PBE0 run on ordered Hf0.5Zr0.5O2 (#7), O self-interstitial complexed with a H interstitial defect (O(i)–H(i)), ordered alloy phase finished: association energy (H(i)^{•} + O(i)^{×} → (H(i)-O(i))^{•}, energy cost of separating the pair) = 0.08 eV, association energy (H(i)^{•} + O(i)′′ → (H(i)-O(i))′, energy cost of separating the pair) = 0.76 eV, association energy (H(i)′ + O(i)′′ → (H(i)-O(i))′′′, energy cost of separating the pair) = 0.38 eV
r2SCAN meta-GGA run on monoclinic Ga2O3, substitutional Sn impurity at the Ga site complexed with a substitutional Si impurity at the Ga site (Sn(Ga)–Si(Ga)) finished: association energy (Si(Ga)^{•} + Sn(Ga)^{•} → (Si(Ga)-Sn(Ga))^{••}, energy cost of separating the pair) = -0.30 eV
r2SCAN meta-GGA run on wurtzite GaN (P63mc), Cd on Ga's site next to Cd on Ga's site finished: association energy (Cd(Ga)^{×} + Cd(Ga)^{•} → (Cd(Ga)-Cd(Ga))^{•}, energy cost of separating the pair) = 0.20 eV, association energy (Cd(Ga)^{×} + Cd(Ga)^{×} → (Cd(Ga)-Cd(Ga))^{×}, energy cost of separating the pair) = 0.21 eV, association energy (Cd(Ga)′ + Cd(Ga)^{×} → (Cd(Ga)-Cd(Ga))′, energy cost of separating the pair) = 0.19 eV, association energy (Cd(Ga)′ + Cd(Ga)′ → (Cd(Ga)-Cd(Ga))′′, energy cost of separating the pair) = -0.55 eV
r2SCAN meta-GGA run on β-Si3N4 (#176), missing N atom complexed with a substitutional B impurity at the Si site (v(N)–B(Si)) (remark: B_Si–v_N(-4) can rearrange into a lower defect; the host may rearrange around B_Si–v_N(-4); B_Si–v_N(-4) may not be converged) finished: association energy (B(Si)′ + v(N)′′′ → (B(Si)-v(N))′′′′, energy cost of separating the pair) = -1.69 eV
PBE0 run on monoclinic HfO2 (P21/c), Mg on Hf's site next to W on Hf's site finished: association energy (Mg(Hf)′′ + W(Hf)^{••} → (Mg(Hf)-W(Hf))^{×}, energy cost of separating the pair) = 1.20 eV, association energy (Mg(Hf)′′ + W(Hf)^{•} → (Mg(Hf)-W(Hf))′, energy cost of separating the pair) = 0.69 eV, association energy (Mg(Hf)′′ + W(Hf)^{×} → (Mg(Hf)-W(Hf))′′, energy cost of separating the pair) = 0.15 eV, association energy (Mg(Hf)′′ + W(Hf)′ → (Mg(Hf)-W(Hf))′′′, energy cost of separating the pair) = -0.29 eV
r2SCAN meta-GGA run on monoclinic ZrO2 (#14), H interstitial defect complexed with a substitutional Y impurity at the Zr site (H(i)–Y(Zr)) finished: association energy (Y(Zr)′ + H(i)^{•} → (Y(Zr)-H(i))^{×}, energy cost of separating the pair) = 0.34 eV, association energy (Y(Zr)′ + H(i)′ → (Y(Zr)-H(i))′′, energy cost of separating the pair) = -0.08 eV
HSE06 hybrid DFT run on cubic Y2O3, substitutional N impurity at the O site complexed with a substitutional F impurity at the O site (N(O)–F(O)) finished: association energy (F(O)^{•} + N(O)^{••} → (F(O)-N(O))^{•••}, energy cost of separating the pair) = -0.48 eV, association energy (F(O)^{•} + N(O)^{×} → (F(O)-N(O))^{•}, energy cost of separating the pair) = 0.08 eV, association energy (F(O)^{•} + N(O)′ → (F(O)-N(O))^{×}, energy cost of separating the pair) = 0.39 eV, association energy (F(O)′ + N(O)′ → (F(O)-N(O))′′, energy cost of separating the pair) = -0.15 eV
HSE06 hybrid DFT run on theta-Al2O3 (#12), substitutional Si impurity at the Al site complexed with a substitutional Hf impurity at the Al site (Si(Al)–Hf(Al)) finished: association energy (Hf(Al)^{•} + Si(Al)^{•} → (Hf(Al)-Si(Al))^{••}, energy cost of separating the pair) = -0.42 eV, association energy (Hf(Al)′ + Si(Al)^{•} → (Hf(Al)-Si(Al))^{×}, energy cost of separating the pair) = 1.32 eV, association energy (Hf(Al)′ + Si(Al)^{×} → (Hf(Al)-Si(Al))′, energy cost of separating the pair) = 1.49 eV, association energy (Hf(Al)′ + Si(Al)′ → (Hf(Al)-Si(Al))′′, energy cost of separating the pair) = 1.33 eV
PBE0 run on InGaZnO4 (#10), Ga antisite on the Zn site complexed with a substitutional Al impurity at the Zn site (Ga(Zn)–Al(Zn)), ordered alloy phase finished: association energy (Al(Zn)^{•} + Ga(Zn)^{•} → (Al(Zn)-Ga(Zn))^{••}, energy cost of separating the pair) = -0.43 eV
HSE06 hybrid DFT run on hexagonal La2O3, substitutional Zr impurity at the La site complexed with a substitutional Al impurity at the La site (Zr(La)–Al(La)) finished: association energy (E_F at midgap, energy cost of separating the pair) = 0.32 eV, association energy (E_F at the CBM, energy cost of separating the pair) = 0.08 eV
HSE06 hybrid DFT run on zinc-blende CdTe, missing Te atom complexed with a substitutional P impurity at the Te site (v(Te)–P(Te)) finished: association energy (P(Te)′ + v(Te)^{••} → (P(Te)-v(Te))^{•}, energy cost of separating the pair) = 0.63 eV
HSE06 hybrid DFT run on BN (F-43m), Mg on B's site next to a vacancy of N (remark: v_N can rearrange into a lower defect) finished: association energy (E_F at the VBM, energy cost of separating the pair) = 3.18 eV, association energy (E_F at midgap, energy cost of separating the pair) = 3.30 eV, association energy (E_F at the CBM, energy cost of separating the pair) = 2.37 eV, association energy (neutral defects, energy cost of separating the pair) = 7.34 eV
r2SCAN meta-GGA run on wurtzite BeO (#186), missing Be atom complexed with a substitutional B impurity at the Be site (v(Be)–B(Be)) finished: association energy (B(Be)^{•} + v(Be)^{•} → (B(Be)-v(Be))^{••}, energy cost of separating the pair) = -0.39 eV, association energy (B(Be)^{•} + v(Be)^{×} → (B(Be)-v(Be))^{•}, energy cost of separating the pair) = 0.53 eV, association energy (B(Be)^{•} + v(Be)′ → (B(Be)-v(Be))^{×}, energy cost of separating the pair) = 1.07 eV, association energy (B(Be)^{•} + v(Be)′′ → (B(Be)-v(Be))′, energy cost of separating the pair) = 1.65 eV, association energy (B(Be)′ + v(Be)′′ → (B(Be)-v(Be))′′′, energy cost of separating the pair) = -0.16 eV
HSE06 hybrid DFT run on alpha-quartz SiO2, substitutional S impurity at the O site complexed with a substitutional Ge impurity at the Si site (S(O)–Ge(Si)) (remark: the host may rearrange around Ge_Si–S_O(-2)) finished: association energy (E_F at the CBM, energy cost of separating the pair) = 1.92 eV
HSE06 hybrid DFT run on periclase (MgO), substitutional N impurity at the O site complexed with a substitutional Li impurity at the Mg site (N(O)–Li(Mg)) finished: association energy (E_F at midgap, energy cost of separating the pair) = -0.67 eV, association energy (E_F at the CBM, energy cost of separating the pair) = -0.78 eV, association energy (neutral defects, energy cost of separating the pair) = 1.48 eV
HSE06 hybrid DFT run on bixbyite In2O3 (#206), substitutional Zr impurity at the In site complexed with a substitutional C impurity at the O site (Zr(In)–C(O)) finished: association energy (C(O)^{••} + Zr(In)^{•} + 3 e⁻ → (C(O)-Zr(In))^{×}, energy cost of separating the pair) = -0.25 eV
r2SCAN meta-GGA run on c-Si, substitutional Se dopant complexed with a substitutional Se dopant (Se(Si)–Se(Si)) finished: association energy (Se(Si)^{•} + Se(Si)^{•} → (Se(Si)-Se(Si))^{••}, energy cost of separating the pair) = 1.47 eV, association energy (Se(Si)^{×} + Se(Si)^{•} → (Se(Si)-Se(Si))^{•}, energy cost of separating the pair) = 1.64 eV, association energy (Se(Si)^{×} + Se(Si)^{×} → (Se(Si)-Se(Si))^{×}, energy cost of separating the pair) = 1.56 eV
HSE06 hybrid DFT run on B4 ZnO, substitutional Li impurity at the Zn site complexed with a substitutional Cl impurity at the O site (Li(Zn)–Cl(O)) (remark: Li_Zn probably holds its hole too weakly here) finished: association energy (Cl(O)^{•} + Li(Zn)′ → (Cl(O)-Li(Zn))^{×}, energy cost of separating the pair) = 0.91 eV
HSE06 hybrid DFT run on ZnTe (F-43m), Cl on Te's site next to a vacancy of Te (remark: the host may rearrange around Cl_Te–v_Te(+1); v_Te can rearrange into a lower defect) finished: association energy (Cl(Te)^{•} + v(Te)^{×} → (Cl(Te)-v(Te))^{•}, energy cost of separating the pair) = 0.47 eV
r2SCAN meta-GGA run on 4H-SiC (P63mc), Mg on Si's site next to S on C's site finished: association energy (Mg(Si)′ + S(C)^{••} → (Mg(Si)-S(C))^{•}, energy cost of separating the pair) = 1.86 eV, association energy (Mg(Si)′′ + S(C)^{••} → (Mg(Si)-S(C))^{×}, energy cost of separating the pair) = 2.58 eV
HSE06 hybrid DFT run on rutile SnO2 (#136), substitutional Zn impurity at the Sn site complexed with a substitutional Nb impurity at the Sn site (Zn(Sn)–Nb(Sn)) finished: association energy (E_F at midgap, energy cost of separating the pair) = 1.47 eV, association energy (E_F at the CBM, energy cost of separating the pair) = 1.47 eV, association energy (neutral defects, energy cost of separating the pair) = 2.98 eV
HSE06 hybrid DFT run on C (Fd-3m), Be on C's site next to a vacancy of C (remark: Be_C–v_C(-3) may not be converged) finished: association energy (E_F at the CBM, energy cost of separating the pair) = 0.68 eV
HSE06 hybrid DFT run on alpha-quartz GeO2, missing O atom complexed with a substitutional N impurity at the O site (v(O)–N(O)) (remark: N_O–v_O(0) has rearranged away from the named sites) finished: association energy (neutral defects, energy cost of separating the pair) = 1.26 eV
r2SCAN meta-GGA run on anatase (TiO2), missing O atom complexed with a substitutional Mg impurity at the Ti site (v(O)–Mg(Ti)) (remark: Mg_Ti–v_O(+2) is lower with its parts further apart; the host may rearrange around Mg_Ti–v_O(+2)) finished: association energy (Mg(Ti)^{×} + v(O)^{••} → (Mg(Ti)-v(O))^{••}, energy cost of separating the pair) = 0.32 eV
r2SCAN meta-GGA run on cubic InP (#216), substitutional S impurity at the P site complexed with a substitutional N impurity at the P site (S(P)–N(P)) finished: association energy (N(P)^{×} + S(P)^{•} → (N(P)-S(P))^{•}, energy cost of separating the pair) = 0.02 eV
HSE06 hybrid DFT run on zinc-blende GaAs (F-43m), Ga on As's site next to N on As's site finished: association energy (Ga(As)^{•} + N(As)^{×} → (Ga(As)-N(As))^{•}, energy cost of separating the pair) = 0.27 eV, association energy (Ga(As)^{×} + N(As)^{×} → (Ga(As)-N(As))^{×}, energy cost of separating the pair) = 0.31 eV, association energy (Ga(As)′ + N(As)^{×} → (Ga(As)-N(As))′, energy cost of separating the pair) = 0.24 eV, association energy (Ga(As)′′ + N(As)^{×} → (Ga(As)-N(As))′′, energy cost of separating the pair) = 0.15 eV
r2SCAN meta-GGA run on wurtzite AlN (#186), missing Al atom complexed with a substitutional Mg impurity at the Al site (v(Al)–Mg(Al)) (remark: Mg_Al–v_Al(-4) may not be converged; Mg_Al–v_Al can rearrange into a lower defect; v_Al can rearrange into a lower defect) finished: association energy (Mg(Al)′ + v(Al)′′′ → (Mg(Al)-v(Al))′′′′, energy cost of separating the pair) = -1.35 eV
r2SCAN meta-GGA run on 2H-MoS2, substitutional W impurity at the Mo site complexed with a substitutional Se impurity at the S site (W(Mo)–Se(S)) finished: association energy (Se(S)^{×} + W(Mo)^{×} → (Se(S)-W(Mo))^{×}, energy cost of separating the pair) = -0.03 eV
HSE06 hybrid DFT run on α-Ge, substitutional Sn dopant complexed with a substitutional P dopant (Sn(Ge)–P(Ge)) finished: association energy (P(Ge)^{•} + Sn(Ge)^{×} → (P(Ge)-Sn(Ge))^{•}, energy cost of separating the pair) = 0.16 eV